Computed values

| Compound | Space group | Theory | Result |
|---|---|---|---|
| La₈MgCu₂ | C2/m, monoclinic | r²SCAN | interband ε2 (0.5 eV) 93; interband ε2 (0.75 eV) 65; interband ε2 (1 eV) 47; interband ε2 (1.25 eV) 40; interband ε2 (1.5 eV) 33; interband ε2 (2 eV) 21 |
| NbW₂MoS₈ | Pmm2, orthorhombic | r2SCAN+rVV10 | interband ε2 (3 eV) 14; interband ε2 (5 eV) 12 |
| La₂Zn₄InSi₃ | P-4m2, tetragonal | r²SCAN | interband ε2 (3 eV) 19; interband ε2 (5 eV) 7.6 |
| BiTi2Se6 | C2/m | r2SCAN+rVV10 | interband ε2 (0.5 eV) 18; interband ε2 (0.75 eV) 11; interband ε2 (1 eV) 7.3; interband ε2 (1.25 eV) 10; interband ε2 (1.5 eV) 18; interband ε2 (2 eV) 10 |
| ZnCo₄S₈ | F-43m, cubic | r²SCAN | interband ε2 (3 eV) 8.6; interband ε2 (5 eV) 5.2 |
| LiBa2Ag4Al5 | Amm2 | r²SCAN | interband ε2 (0.5 eV) 60; interband ε2 (0.75 eV) 41; interband ε2 (1 eV) 32; interband ε2 (1.25 eV) 25; interband ε2 (1.5 eV) 26; interband ε2 (2 eV) 25 |
| TiV₂C | Cmcm, orthorhombic | r²SCAN | interband ε2 (0.5 eV) 52; interband ε2 (0.75 eV) 37; interband ε2 (1 eV) 32; interband ε2 (1.25 eV) 30; interband ε2 (1.5 eV) 27; interband ε2 (2 eV) 22 |
| CaNiRuGa₂ | I-4m2, tetragonal | r²SCAN | interband ε2 (0.5 eV) 33; interband ε2 (0.75 eV) 30; interband ε2 (1 eV) 49; interband ε2 (1.25 eV) 38; interband ε2 (1.5 eV) 26; interband ε2 (2 eV) 17 |
| Sc₄Rh₂CuIn | R-3m, rhombohedral | r²SCAN | interband ε2 (0.5 eV) 87; interband ε2 (0.75 eV) 49; interband ε2 (1 eV) 22; interband ε2 (1.25 eV) 11; interband ε2 (1.5 eV) 7.9; interband ε2 (2 eV) 6.4 |
| Ti₄AuC₂Sb | P-6m2, hexagonal | r²SCAN | interband ε2 (0.5 eV) 111; interband ε2 (0.75 eV) 55; interband ε2 (1 eV) 47; interband ε2 (1.25 eV) 32; interband ε2 (1.5 eV) 23; interband ε2 (2 eV) 17 |
| PdBe₁₂ | I4/mmm, tetragonal | r²SCAN | interband ε2 (0.5 eV) 37; interband ε2 (0.75 eV) 35; interband ε2 (1 eV) 27; interband ε2 (1.25 eV) 23; interband ε2 (1.5 eV) 21; interband ε2 (2 eV) 17 |
| Pt₄Zn₄Ga₃ | Immm, orthorhombic | r²SCAN | interband ε2 (0.5 eV) 76; interband ε2 (0.75 eV) 44; interband ε2 (1 eV) 33; interband ε2 (1.25 eV) 22; interband ε2 (1.5 eV) 17; interband ε2 (2 eV) 11 |
| SrMg₆Cu₆ | Immm, orthorhombic | r²SCAN | interband ε2 (3 eV) 6.5; interband ε2 (5 eV) 3.2 |
| MnFe₇ | Im-3m, cubic | r²SCAN | interband ε2 (0.5 eV) 63; interband ε2 (0.75 eV) 21; interband ε2 (1 eV) 13; interband ε2 (1.25 eV) 13; interband ε2 (1.5 eV) 14; interband ε2 (2 eV) 15 |
| La₂Cu₇Al | P-4m2, tetragonal | r²SCAN | interband ε2 (3 eV) 9.5; interband ε2 (5 eV) 5.3 |
| W₂C | Pnnm, orthorhombic | r²SCAN | interband ε2 (3 eV) 16; interband ε2 (5 eV) 13 |
| Co2NiRh | I-4m2 | r²SCAN | interband ε2 (3 eV) 17; interband ε2 (5 eV) 5.3 |
| ScZr₂Sn | P4/mmm, tetragonal | r²SCAN | interband ε2 (0.5 eV) 80; interband ε2 (0.75 eV) 63; interband ε2 (1 eV) 49; interband ε2 (1.25 eV) 32; interband ε2 (1.5 eV) 20; interband ε2 (2 eV) 13 |
| half-Heusler HfIrAs | - | r²SCAN | interband ε2 (3 eV) 16; interband ε2 (5 eV) 13 |
| CaAl₂ | P6₃/mmc, hexagonal | r²SCAN | interband ε2 (3 eV) 19; interband ε2 (5 eV) 3.4 |
| La₂Pd₄ZnP₃ | P-4m2, tetragonal | r²SCAN | interband ε2 (0.5 eV) 73; interband ε2 (0.75 eV) 32; interband ε2 (1 eV) 19; interband ε2 (1.25 eV) 15; interband ε2 (1.5 eV) 15; interband ε2 (2 eV) 13 |
| TiMn₃Ga₂C₂ | P3m1, trigonal | r²SCAN | interband ε2 (3 eV) 15; interband ε2 (5 eV) 14 |
| Ni₄Ag₂Si₇ | C2/m, monoclinic | r²SCAN | interband ε2 (0.5 eV) 29; interband ε2 (0.75 eV) 28; interband ε2 (1 eV) 35; interband ε2 (1.25 eV) 34; interband ε2 (1.5 eV) 25; interband ε2 (2 eV) 19 |
| Th₂NiB₁₀ | Pbam, orthorhombic | r²SCAN | interband ε2 (0.5 eV) 36; interband ε2 (0.75 eV) 26; interband ε2 (1 eV) 21; interband ε2 (1.25 eV) 21; interband ε2 (1.5 eV) 18; interband ε2 (2 eV) 9.9 |